Crystal & Space group & Method & Unit cell volume (26 atoms) [Å³] & Volume per atom [Å³] \\
\hline
magnesium manganese oxide (Mg$_{2}$Mn$_{3}$O$_{8}$) & #12 & DFT (PBEsol) & 260.3 & 10.01 \\